Simulation summary

Within HSE06, interstitial H in orthorhombic Y2TiO5 (Pnma) is found to have a transition level above valence band (+1/-1) of 3.76 eV and a transition level below conduction band (+1/-1) of 1.43 eV. Within r²SCAN+rVV10 with HSE06 band edges, oxygen on the tellurium site (O_Te) in Bi3SbTe6 (R-3m) (Wyckoff position 6c at (0, 0, 0.21), growth conditions giving the defect its lowest formation energy) is found to have a formation energy with Fermi level in mid gap of 1.48 eV.